Simulation summary

r2SCAN+rVV10 gives FrK2Ag3Sb2 (space group R-3m) a unit cell volume (hexagonal axes, 24 atoms) of 773.8 Å³ and a volume per atom of 32.24 Å³. PET-OMAD-S (machine-learned potential) gives Zr6C3N (space group C2) a unit cell volume (Z = 2) of 301.5 Å³. DFT (r2SCAN) gives BaLa2GeS2 (space group P-3m1) a unit cell volume of 180.1 Å³, a number of formula units Z of 1 and a volume per atom of 30.02 Å³. DFT (r2SCAN) predicts that Hg1 In2 Te2 (space group P21/m, #11) has a unit cell volume (10 atoms) of 311.2 Å³ and a volume per atom of 31.12 Å³. DFT (LDA) gives Cs1 F6 K1 Sb1 (space group P3m1, #156) a unit cell volume (Z = 1) of 144.6 Å³. BEEF-vdW predicts that Pt4SSe4Te3 (space group Pm) has a unit cell volume of 293.2 Å³ and a number of formula units Z of 1. r2SCAN+rVV10 gives Br2 Zr1 (space group P-1, #2) a unit cell volume (18 atoms) of 495.7 Å³ and a volume per atom of 27.54 Å³. DFT (PBE) predicts that Mg2 S1 Te1 (space group P-4m2, #115) has a unit cell volume of 113.0 Å³ and a number of formula units Z of 1. r2SCAN+rVV10 gives SrCaFe4Ge4 (space group Cmmm) a unit cell volume of 360.3 Å³ and a number of atoms in the cell of 20. GFN1-xTB (tight binding) predicts that Pb5SnZnSe7 (space group R3m) has a unit cell volume (hexagonal axes) of 1048 Å³, a number of formula units Z of 3 and a volume per atom of 24.95 Å³. r2SCAN+rVV10 gives WMoSn (space group I4/mmm) a unit cell volume of 222.1 Å³, a number of formula units Z of 4 and a volume per atom of 18.51 Å³. DFT (r2SCAN) gives Ge3As2P (space group C2/m) a unit cell volume of 584.9 Å³ and a number of formula units Z of 4.